{"formula": "MnS3O9", "sg": "Cc, No. 9", "xc": "r²SCAN+U and HSE06", "strongest infrared line [cm-1]": 1282, "strongest infrared line's intensity [km/mol]": 1133, "total infrared intensity [km/mol]": 7179, "highest polar longitudinal frequency [cm-1]": 1369}
{"formula": "SrGe4O9", "sg": "P321, No. 150", "xc": "r²SCAN", "strongest infrared line [cm-1]": 573, "strongest infrared line's intensity [km/mol]": 1350, "total infrared intensity [km/mol]": 8641, "highest polar longitudinal frequency [cm-1]": 920}
{"formula": "AgMgGaTe3", "sg": "Cm, No. 8", "xc": "r²SCAN+rVV10 and r²SCAN", "strongest infrared line [cm-1]": 269, "strongest infrared line's intensity [km/mol]": 221, "total infrared intensity [km/mol]": 1051, "highest polar longitudinal frequency [cm-1]": 284}
{"formula": "Ba2Gd(BO3)2Cl", "sg": "P2_1/m, No. 11", "xc": "r²SCAN and HSE06", "strongest infrared line [cm-1]": 1181, "strongest infrared line's intensity [km/mol]": 2046, "total infrared intensity [km/mol]": 8934, "highest polar longitudinal frequency [cm-1]": 1402}